DFT results

Pt$_{2}$TiSiS$_{6}$ [#63] was studied in r2SCAN+rVV10 (remark: the magnetic order is undecided), where its magnetic moment equals 0.0 Bohr magnetons per atom.
Sr$_{5}$As$_{2}$P$_{6}$ [#12] was studied in r2SCAN+rVV10, where its magnetic moment equals 0.0 Bohr magnetons per atom.
Within SCAN, BaCu2O4 [Cmmm] is found to have a magnetic moment of 0.0 Bohr magnetons per atom.
Within r2SCAN+rVV10, KRuCl$_{6}$ [#148] is found to have a magnetic moment of 0.0 Bohr magnetons per atom.
Hf$_{2}$CSe MAX phase was studied in r2SCAN+rVV10, where its magnetic moment equals 0.0 Bohr magnetons per atom.
Within DFT (r2SCAN), MnNi$_{5}$Zn$_{4}$ [#123] is found to have a magnetic moment of 0.6 Bohr magnetons per atom.
L12 Fe3Ga [Pm-3m] (+0.75% uniaxial strain along [111]) was studied in DFT (PBEsol), where its magnetic moment equals 1.7 Bohr magnetons per atom.
Within DFT (r2SCAN), ScTiAs [#139] is found to have a magnetic moment of 0.0 Bohr magnetons per atom.
Within r2SCAN+rVV10, AgGaCl$_{5}$ [#15] is found to have a magnetic moment of 0.0 Bohr magnetons per atom.
Within DFT (r2SCAN), Cu$_{3}$CrS$_{4}$ [#215] is found to have a magnetic moment of 0.1 Bohr magnetons per atom.
AgPtF$_{6}$ [#2] was studied in DFT (r2SCAN), where its magnetic moment equals 0.1 Bohr magnetons per atom.
Within r2SCAN+rVV10, CuCdSi$_{3}$As$_{5}$ [#29] is found to have a magnetic moment of 0.0 Bohr magnetons per atom.